Computed values

When a film, in (110) orientation, of MgIrZn (about 9 Å thick, with indium in place of the outermost magnesium) is calculated with r2SCAN-L, the electron work function is 4.53 eV.

When Hf$_{2}$VSi$_{2}$Ge (Cmmm, no. 65) is calculated with LDA, the electronic density of states near the Fermi level (within about 0.2 eV) is 0.762 states/eV per atom.

When CsRbIn$_{2}$I$_{8}$ (R-3, no. 148) is calculated with r2SCAN+rVV10, the calculated minimum direct band gap with spin-orbit coupling is 2.62 eV.

We ran r²SCAN on magnesium selenide (P4$_{2}$/mnm, no. 136) ([001], [110] shear strain component = +3.38%) and found that its lowest Γ-point phonon frequency excluding acoustic modes (imaginary reported as negative) is 16.08 cm-1, its lattice thermal conductivity (κ$_{xx}$ + κ$_{yy}$ + κ$_{zz}$)/3 at room temperature is 9.959 W/mK, its basal-plane (⊥ c) lattice thermal conductivity at room temperature is 8.853 W/mK, its c-axis phonon thermal conductivity κ$_{ph}$ at room temperature is 12.17 W/mK and its mean phonon thermal conductivity κ$_{ph}$ at room temperature, excluding phonon-isotope scattering is 10.44 W/mK.

We ran HSE06 with spin–orbit coupling on electrons in Th3N4 (R-3m) and found that its Seebeck coefficient S at room temperature and doping concentration 1e+18 cm⁻³ is -618 μV K⁻¹, its Seebeck coefficient S at room temperature and doping concentration 1e+19 cm⁻³ is -420 μV K⁻¹, its Seebeck coefficient S at room temperature and doping concentration 1e+20 cm⁻³ is -227 μV K⁻¹ and its Seebeck coefficient S at room temperature and doping concentration 1e+21 cm⁻³ is -72 μV K⁻¹.

When Ca$_{8}$Ag$_{2}$Sn (C2/m, no. 12) is calculated with r²SCAN (remark: elastically unstable), the C$_{46}$ is 4.6 GPa.

When a Ta$_{\mathrm{Zr}}$ center (16-fold site) in ZrCuAl$_{2}$ (C2/m, no. 12) (1-in-9 replacement) is calculated with r²SCAN, the lattice parameter a is 9.110 Å, the b lattice parameter is 5.261 Å, the lattice constant c is 8.486 Å, the doped-site bond distance d$_{avg}$, averaged over the 16 nearest neighbours is 3.048 Å and the per-atom volume change ΔV/V$_{0}$ is -1.169 %.

When NaRhSn (Pnma, no. 62) is calculated with r²SCAN, the bulk modulus is 74 GPa.